hexagonal Na5CaSnSb [P-6m2, hexagonal] was studied in r2SCAN+rVV10, where its unit-cell volume equals 241.8 Å³ and its number of atoms in the cell equals 8.
hexagonal WCr3N4 [P-6m2, hexagonal] was studied in GGA-PBE (remark: doubtful), where its unit-cell volume (Z = 1) equals 70.20 Å³ and its volume per atom equals 8.774 Å³.
cubic CrMo [Pm-3m, cubic] was studied in GGA-PBE (remark: doubtful), where its unit-cell volume (2 atoms) equals 27.44 Å³.
Within HSE12, trigonal CV2 [P-3m1, trigonal] is found to have a unit-cell volume (3 atoms) of 31.19 Å³ and a volume per atom of 10.40 Å³.